Computed values

When the barium calcium titanium oxide BaCaTi2O6 (Cm) is calculated with r²SCAN, the average distance from the Ca site to its 12 nearest neighbors is 2.751 angstrom.